Simulation summary

Ba8(O2)9 in No. 71 by DFT (r2SCAN) -> unit-cell volume (52 atoms) 854.4 Å³